Computed values

r²SCAN+rVV10 predicts that hexagonal V2AlC(0001) deposited on cubic AgCl(111) (remark: this method failed a lab check: work of separation) has a work per unit area to separate the interface into two free surfaces of 2.57 J/m2.
r²SCAN+U gives AlCrIrO6 (P42nm) an atomic volume of 9.7 Å³/atom.
r2SCAN meta-GGA gives PtCo3 (Pmmn) an elastic tensor component C11 of 414 GPa, an elastic tensor component C12 of 134 GPa, an elastic tensor component C13 of 164 GPa, an elastic tensor component C22 of 385 GPa, an elastic tensor component C23 of 161 GPa and an elastic tensor component C33 of 366 GPa.
HSE06 hybrid DFT predicts that AlPt2O6 (Pnnm) has a theoretical single-spin-channel band gap of 2.86 eV.
r²SCAN with HSE06 band edges gives Sb_O in La3SbO3 (C2/m) (4i site, fractional coordinates 0.06, 0, 0.2, growth regime where this defect forms most readily) (remark: further charges may be stable) a formation energy ΔE_f with the Fermi level at the center of the bandgap of 1.67 eV.
r2SCAN meta-GGA gives Mo5Ta3 (Immm) a Ta 5d projected DOS at the Fermi level (states/eV per Ta atom) of 0.29 and a Mo 4d projected DOS at the Fermi level (states/eV per Mo atom) of 0.39.
HSE06 hybrid DFT predicts that NbV2Si (Ama2) has a theoretical energy gap of 0.00 eV.
r2SCAN meta-GGA gives Ga3RuSr2 (P63/mmc) a 450 nm reflectance of 50 %, a 550 nm reflectance of 54 %, a 633 nm reflectance of 56 % and a 650 nm reflectance of 56 %.
r²SCAN+rVV10 shifted to the HSE06 gap gives AgTlAt2 (I4/mcm) a theoretical onset–gap separation (E_onset − E_gap) of 0.39 eV, an energy at which direct absorption first reaches 10 per micrometre of 2.86 eV, a direct absorption coefficient at 589 nm of 1.4 per μm and an ideal PCE at 0.5 μm absorber thickness (direct transitions only) of 17.5 %.
r²SCAN+U predicts that SrFeSi2O6 (I4/m) has a maximum local moment m_max of 3.44 μ_B, a magnetization of 0.00 T and an energy gain of the FM state over the most stable alternative spin configuration of -14 meV per magnetic atom.
r2SCAN meta-GGA gives Al2Pt8Rh (C2/m) an imaginary part of the interband dielectric function at 0.5 eV of 150, an imaginary part of the interband dielectric function at 0.75 eV of 95, an imaginary part of the interband dielectric function at 1 eV of 72, an imaginary part of the interband dielectric function at 1.25 eV of 50, an imaginary part of the interband dielectric function at 1.5 eV of 36 and an imaginary part of the interband dielectric function at 2 eV of 23.
r²SCAN+rVV10 gives SnBa3N (P63/mmc) an average QTAIM atomic volume of Ba of 30.1 Å³, an average QTAIM atomic volume of Sn of 60.4 Å³ and an average QTAIM atomic volume of N of 17.5 Å³.
r2SCAN meta-GGA gives Y2Pt6Ge (C2/m) an occupation n_4d per Y atom of 2.0, an E_F-referenced center of mass of the occupied Y 4d partial DOS of -3.32 eV, an occupation n_5d per Pt atom of 9.0, an E_F-referenced center of mass of the occupied Pt 5d partial DOS of -3.51 eV, an occupation n_4s per Ge atom of 1.3 and an E_F-referenced center of mass of the occupied Ge 4s partial DOS of -10.28 eV.
r²SCAN+rVV10 gives Ga2AgPSe2 (I-4m2) an atomic volume of 22.9 Å³/atom.
r2SCAN meta-GGA predicts that the (111) surface plane of CuCaSi2 (Cmcm) has an electron work function of 3.64 eV.
r2SCAN meta-GGA predicts that Zn6RhNi2 (P-3m1) has a λ at the reflectance dip of 420 nm and a dip reflectance of 41 %.
r2SCAN meta-GGA predicts that Zr4In3 (P6/mmm) has an average QTAIM atomic volume of Zr of 20.3 Å³ and an average QTAIM atomic volume of In of 24.6 Å³.
r2SCAN meta-GGA predicts that Sr2PdAuAs2 (P-6m2) has an electric field gradient V_zz at Sr of -1.18 ×10²¹ V/m², a Sr-site field-gradient asymmetry parameter of 0.00, a magnitude of C_Q(Sr) of 8.69 MHz and a highest ν_NQR(Sr) of 1.45 MHz.
r2SCAN meta-GGA predicts that AgCo6Sc12 (Im-3) has an average QTAIM atomic volume of Sc of 13.9 Å³, an average QTAIM atomic volume of Co of 23.8 Å³ and an average QTAIM atomic volume of Ag of 37.6 Å³.
PET-MAD-S 1.6+D3(BJ) (machine-learned potential) gives GeBiTe3 (P-31m) a lowest zone-center optical phonon frequency (negative if imaginary) of 29.45 cm^-1.
r2SCAN meta-GGA predicts that In_Sr (4-fold site) in SrHfO3 (strontium hafnium oxide) (Cmcm) (1/8 substitution) has a total spin moment m_s of the cell of 1 μ_B and a highest spin magnetic moment among all atomic sites of 0.264 μ_B.
r²SCAN+U shifted to the HSE06 gap gives monoclinic lithium manganese sulfate an energy at which direct absorption first reaches 1 per micrometre of 6.55 eV, a theoretical onset–gap separation (E_onset − E_gap) of 0.18 eV, an energy at which direct absorption first reaches 10 per micrometre of 8.05 eV, a direct absorption coefficient at 589 nm of 0.00 per μm and an ideal PCE at 0.5 μm absorber thickness (direct transitions only) of 0.0 %.
HSE06+SOC gives electrons in BaSrTe4 (P4/nbm) a maximum power factor per unit relaxation time (PF/τ) at 300 K of 32 ×10¹⁰ W/(m K² s), a maximum power factor per unit relaxation time (PF/τ) at 600 K of 90 ×10¹⁰ W/(m K² s) and a maximum power factor per unit relaxation time (PF/τ) at 900 K of 130 ×10¹⁰ W/(m K² s).
r2SCAN meta-GGA predicts that TmNaGeO4 (Pnma) has a percentage change in lattice constant a for a volume change of 1% of 0.29, a relative change in lattice constant b (%) for a volume expansion of 1% of 0.40 and a per cent change in c-axis length for a unit-cell volume change of 1 per cent of 0.32.
r2SCAN meta-GGA predicts that CoPd2 (C2/m) has an average Co Bader charge of 0.41 e and an average Pd Bader charge of -0.21 e.
r2SCAN meta-GGA predicts that SnCu3Se3S (Cm) has an atomic volume of 21.5 Å³/atom.
HISS predicts that AuTeH (P-1) has a theoretical energy gap of 0.00 eV.
HSE06 hybrid DFT predicts that VScCsF6 (Imma) has a theoretical energy gap of 2.77 eV.
r2SCAN meta-GGA predicts that PtCo2W (P4/mmm) has an atomic volume of 12.7 Å³/atom.
r2SCAN meta-GGA predicts that W2VSi6 (C222) has a real dielectric function ε_1(633 nm) of 24 and an Im(ε) at 633 nm of 27.
MS1 predicts that NaK3Br4 (Cmmm) has a ΔH_f of -1.86 eV per atom.
r2SCAN meta-GGA predicts that YNb2Al4 (I4/mmm) has a bulk modulus B_0 of 120 GPa.